DFT results

CsRb2KS2 (P-4m2), +1.2% uniaxial strain along [100] by r2SCAN -> lowest zone-center optical phonon frequency (negative if imaginary) 46.55 cm-1, average high-frequency dielectric constant 3.052, zero-frequency electronic refractive index (directional average) 1.747
BeGeN₂ (Pna2₁), Be_Ge defect by HSE06 (remark: further charges may be stable) -> double acceptor level (-/2-) above Ev 1.35 eV, double acceptor level (-/2-) below Ec 3.67 eV
glassy Zr₃₃.₃₃O₆₆.₆₇ (at.%), N_O defect, site average at EF = Ev, μ values from the N₂ and O₂ molecules by r2SCAN (remark: the same calculation in HSE06 failed its lab check; a learned potential made the glass) -> E_form for charge state +1 3.68 eV, E_form for charge state 0 5.36 eV, E_form for charge state -1 6.59 eV
BaAuSi (P213) by r2SCAN -> unscreened intraband plasma energy 1.66 eV, ħω of the lowest plasmon 9.24 eV, percentage of solar radiation absorbed by an opaque slab 54 %, VLT (10 nm film) 33 %, average interband ε₂ between 800 and 2500 nm 24
BiAgCuF₈ (Cm) by r2SCAN -> net magnetization 0.09 μB/atom
Au₂Mg₂Ba (I4/mmm) by PBEsol -> lowest zone-center optical phonon frequency (negative if imaginary) 66.30 cm-1, ρab (phonon-limited, 300 K) 13.08 μΩ·cm, ρph(300 K) along c 15.75 μΩ·cm, electron-phonon coupling constant λ 0.277, mean free path le of conduction electrons at 300 K 11.57 nm
Bi2AsTe (R-3m) by LDA -> average DOS within approximately ±0.4 eV of the Fermi level 0.530 states/eV per atom
C₁₇H₁₄ClN₃O₄ (C2/c) by r²SCAN+rVV10 shifted to the HSE06 gap -> energy at which direct absorption first reaches 1 per micrometre 3.80 eV, theoretical onset–gap separation (E_onset − E_gap) 0.06 eV, energy at which direct absorption first reaches 10 per micrometre 4.13 eV, linear absorption coefficient (direct transitions, 589 nm) 0.00 per μm, ideal solar cell efficiency η (thickness L = 0.5 μm, direct absorption) 0.3 %
CuCo₃Ta₂ (R-3m), [0001]–[1-100] shear strain: +2.25% by EAM (force field) (remark: without LO-TO splitting) -> ω_max(Γ) 415 cm-1
Zn₂AuPtMg₂Sc₂ (P-4m2), (112) surface, outermost layer Zn2AuPtMg2Sc2, subsurface Zn2AuPtMg2Sc2 by r2SCAN -> Δz of surface Mg (positive away from the slab center) 0.07 angstrom, Δz of surface Pt (positive away from the slab center) -0.23 angstrom, Δz of surface Au (positive away from the slab center) -0.18 angstrom
C20H20Cl2N2O4 (P-1) by HSE06 -> theoretical E_gap 2.65 eV
CuAg₂AsSe₄ (I-4) by r²SCAN+rVV10 -> 4d orbital population per Ag atom (occupied states) 9.8, barycentre of the filled part of the Ag 4d band referenced to the Fermi energy -3.84 eV, 3d orbital population per Cu atom (occupied states) 9.7, barycentre of the filled part of the Cu 3d band referenced to the Fermi energy -2.30 eV, 4s orbital population per As atom (occupied states) 1.6, barycentre of the filled part of the As 4s band referenced to the Fermi energy -12.76 eV
Mo₈Sr₇BaO₂₄ (P2) by r²SCAN+U shifted to the HSE06 gap -> a-axis refractive index at 589 nm 1.44, n (E ∥ c, λ = 589 nm) 2.66, refractive index along the b axis at 589 nm 2.68
zinc-blende ZnTe by LAK -> theoretical density 5.32 g cm⁻³; vs measured: density = 5.636 g/cm³ (zincblende)
Ba(ClO4)2·3H2O (P63/m) by r2SCAN -> mean vibrational wavenumber of the Ba sublattice 73 cm-1, mean vibrational wavenumber of the H sublattice 1654 cm-1, mean vibrational wavenumber of the Cl sublattice 651 cm-1, mean vibrational wavenumber of the O sublattice 450 cm-1
ScYSe₃ (C2/m), Zr_Y defect, in the growth environment that most promotes this defect by r²SCAN+rVV10 with HSE06 band edges -> formation energy at the VBM for charge state +1 -1.08 eV, formation energy at the VBM for charge state 0 0.21 eV, formation energy at the VBM for charge state -1 1.90 eV
Ba3Lu2Se6 (I4/mmm) by PBEsol (remark: doubtful) -> average high-frequency dielectric constant 6.237, zero-frequency electronic refractive index (directional average) 2.497
Ni₇CoGe₄ (Pm), neutral v_Ni defect (site 3 of 7), calculated in a cell of 24 atoms by r2SCAN -> average DOS within approximately ±0.4 eV of the Fermi level 0.494 states/eV per atom
Tl₃CsBr₆ (P2₁/c) by r²SCAN+rVV10 -> principal EFG component Vzz at the Cs site -6.68 ×10²¹ V/m², Cs-site field-gradient asymmetry parameter 0.88, Cs NQCC (absolute value) 0.554 MHz, highest zero-field quadrupole resonance frequency of the Cs nuclei 0.109 MHz
chalcopyrite AlCuS₂, evaluated at temperature T = 600 K by r2SCAN -> lattice heat conductivity 3.0 W m-1 K-1, isotope-pure lattice thermal conductivity (LTC) 3.0 W m-1 K-1, phonon thermal conductivity for a grain size of 100 nm 1.6 W m-1 K-1, lattice thermal diffusivity αL 1.4 mm²/s, constant-volume volumetric heat capacity ρc_v 2.17 MJ/(m³ K), Cv-weighted anharmonic phonon linewidth as % of frequency 5.4
CuZr₂Sc (Immm) by r2SCAN -> ε2^inter(3 eV) 13, ε2^inter(5 eV) 8.0
La5ZnTe4 (I4/m), (310) surface, ending in La5ZnTe4 over La5ZnTe4 by r²SCAN+rVV10 -> average surface stress (fxx + fyy)/2 (positive in tension) 1.0 N/m
Ge₇Se₃ (Amm2) by r²SCAN+rVV10 -> formation energy per atom -0.05 eV/atom
Mn5C2 (C2/c) by r2SCAN -> 3d orbital population per Mn atom (occupied states) 5.6, barycentre of the filled part of the Mn 3d band referenced to the Fermi energy -2.89 eV, 2p orbital population per C atom (occupied states) 3.6, barycentre of the filled part of the C 2p band referenced to the Fermi energy -5.01 eV